First-principles data

At the hybrid DFT (HSE06) level, Pd2Ni13 in P-1 (same cell size and shape as Pd2Cu13) shows a calculated band gap of 0.00 eV.